According to r²SCAN+rVV10, Ba3LaTe4 (Cmmm, no. 65) has a Ba-5d N(E_F) per eV per Ba atom of 0.40, a La-5d N(E_F) per eV per La atom of 0.93, a La-4f N(E_F) per eV per La atom of 0.16, a Te-5s N(E_F) per eV per Te atom of 0.001 and a Te-5p N(E_F) per eV per Te atom of 0.035.

According to r²SCAN, Hf3NiCu2 (Cmmm, no. 65) has a Hf-5d N(E_F) per eV per Hf atom of 1.40, a Ni-3d N(E_F) per eV per Ni atom of 0.62 and a Cu-3d N(E_F) per eV per Cu atom of 0.21.

At the r²SCAN level, ScRuRhIn (F-43m) shows a Sc-3d N(E_F) per eV per Sc atom of 0.43, a Ru-4d N(E_F) per eV per Ru atom of 0.92, a Rh-4d N(E_F) per eV per Rh atom of 0.39, an In-5s N(E_F) per eV per In atom of 0.10 and an In-5p N(E_F) per eV per In atom of 0.45.

According to r²SCAN+U, LaMn7O12 (C2/m) has a La-5d N(E_F) per eV per La atom of 0.013, a La-4f N(E_F) per eV per La atom of 0.003, a Mn-3d N(E_F) per eV per Mn atom of 0.20 and an O-2p N(E_F) per eV per O atom of 0.094.

According to r²SCAN, LaNiAgGe2 (I-4m2, no. 119) has a La-5d N(E_F) per eV per La atom of 0.52, a La-4f N(E_F) per eV per La atom of 0.086, a Ni-3d N(E_F) per eV per Ni atom of 0.68, an Ag-4d N(E_F) per eV per Ag atom of 0.078, a Ge-4s N(E_F) per eV per Ge atom of 0.037 and a Ge-4p N(E_F) per eV per Ge atom of 0.29.

At the r²SCAN level, CaY2Zn (P4mm, no. 99) shows a Ca-3d N(E_F) per eV per Ca atom of 0.57, an Y-4d N(E_F) per eV per Y atom of 0.85 and a Zn-3d N(E_F) per eV per Zn atom of 0.009.

According to r²SCAN, PrAu2Al2 (P4/nmm, no. 129) has a Pr-5d N(E_F) per eV per Pr atom of 1.01, an Au-5d N(E_F) per eV per Au atom of 0.10 and an Al-3p N(E_F) per eV per Al atom of 0.41.

At the r²SCAN level, Ti2Pd4Au3 (C2/m, no. 12) shows a Ti-3d N(E_F) per eV per Ti atom of 1.16, a Pd-4d N(E_F) per eV per Pd atom of 0.20 and an Au-5d N(E_F) per eV per Au atom of 0.090.

According to r²SCAN, Ti6FeZn (I4/mmm, no. 139) has a Ti-3d N(E_F) per eV per Ti atom of 1.04, a Fe-3d N(E_F) per eV per Fe atom of 0.57 and a Zn-3d N(E_F) per eV per Zn atom of 0.013.

At the r²SCAN level, La2Ni3PdGa2 (P3m1) shows a La-5d N(E_F) per eV per La atom of 0.65, a La-4f N(E_F) per eV per La atom of 0.092, a Ni-3d N(E_F) per eV per Ni atom of 0.48, a Pd-4d N(E_F) per eV per Pd atom of 0.17, a Ga-4s N(E_F) per eV per Ga atom of 0.038 and a Ga-4p N(E_F) per eV per Ga atom of 0.60.

At the r²SCAN level, VMo4Si3 (I4/mcm) shows a V-3d N(E_F) per eV per V atom of 0.99, a Mo-4d N(E_F) per eV per Mo atom of 0.71 and a Si-3p N(E_F) per eV per Si atom of 0.064.

According to r²SCAN, CuPd2Se2 (Ibam, no. 72) has a Cu-3d N(E_F) per eV per Cu atom of 0.28, a Pd-4d N(E_F) per eV per Pd atom of 0.86 and a Se-4p N(E_F) per eV per Se atom of 0.89.

At the r²SCAN level, La2FeRu3 (R-3m) shows a La-5d N(E_F) per eV per La atom of 0.35, a La-4f N(E_F) per eV per La atom of 0.073, a Fe-3d N(E_F) per eV per Fe atom of 0.71 and a Ru-4d N(E_F) per eV per Ru atom of 1.16.

At the r²SCAN level, Lu3Ru2Cu (P4/mmm, no. 123) shows a Lu-5d N(E_F) per eV per Lu atom of 0.49, a Lu-4f N(E_F) per eV per Lu atom of 0.005, a Ru-4d N(E_F) per eV per Ru atom of 0.43 and a Cu-3d N(E_F) per eV per Cu atom of 0.11.

At the r²SCAN+rVV10 level, AgRh2Te4 (Fd-3m) shows an Ag-4d N(E_F) per eV per Ag atom of 0.11, a Rh-4d N(E_F) per eV per Rh atom of 0.30, a Te-5s N(E_F) per eV per Te atom of 0.004 and a Te-5p N(E_F) per eV per Te atom of 0.51.

According to r²SCAN, Au2GaSb (R3m, no. 160) has an Au-5d N(E_F) per eV per Au atom of 0.092, a Ga-4s N(E_F) per eV per Ga atom of 0.12, a Ga-4p N(E_F) per eV per Ga atom of 0.32, a Sb-5s N(E_F) per eV per Sb atom of 0.059 and a Sb-5p N(E_F) per eV per Sb atom of 0.46.

At the r²SCAN level, SrLa4Ag5 (P4/mmm, no. 123) shows a Sr-4d N(E_F) per eV per Sr atom of 0.62, a La-5d N(E_F) per eV per La atom of 1.04, a La-4f N(E_F) per eV per La atom of 0.12 and an Ag-4d N(E_F) per eV per Ag atom of 0.061.

At the r²SCAN level, Y3CoAl3Sn2 (P-62m, no. 189) shows an Y-4d N(E_F) per eV per Y atom of 0.47, a Co-3d N(E_F) per eV per Co atom of 0.60, an Al-3p N(E_F) per eV per Al atom of 0.15, a Sn-5s N(E_F) per eV per Sn atom of 0.009 and a Sn-5p N(E_F) per eV per Sn atom of 0.11.

At the r²SCAN level, Na4NpTa3N8 (R-3m) shows a Np-6d N(E_F) per eV per Np atom of 0.022, a Np-5f N(E_F) per eV per Np atom of 1.57, a Ta-5d N(E_F) per eV per Ta atom of 0.25 and a N-2p N(E_F) per eV per N atom of 0.039.

According to r²SCAN+rVV10, Y4Bi3As (Cmmm) has an Y-4d N(E_F) per eV per Y atom of 0.14, a Bi-6s N(E_F) per eV per Bi atom of 0.00, a Bi-6p N(E_F) per eV per Bi atom of 0.095, an As-4s N(E_F) per eV per As atom of 0.001 and an As-4p N(E_F) per eV per As atom of 0.058.

At the r²SCAN level, Pd5AgP2 (Immm, no. 71) shows a Pd-4d N(E_F) per eV per Pd atom of 0.29, an Ag-4d N(E_F) per eV per Ag atom of 0.041 and a P-3p N(E_F) per eV per P atom of 0.53.

At the r²SCAN level, Zr6VAs2 (P-62m, no. 189) shows a Zr-4d N(E_F) per eV per Zr atom of 0.87, a V-3d N(E_F) per eV per V atom of 1.07, an As-4s N(E_F) per eV per As atom of 0.005 and an As-4p N(E_F) per eV per As atom of 0.088.

According to r²SCAN, FeNi2Zn (Pmmm) has a Fe-3d N(E_F) per eV per Fe atom of 0.67, a Ni-3d N(E_F) per eV per Ni atom of 0.44 and a Zn-3d N(E_F) per eV per Zn atom of 0.013.

At the r²SCAN level, FrAuSn2 (Cmcm) shows an Au-5d N(E_F) per eV per Au atom of 0.040, a Sn-5s N(E_F) per eV per Sn atom of 0.011 and a Sn-5p N(E_F) per eV per Sn atom of 0.28.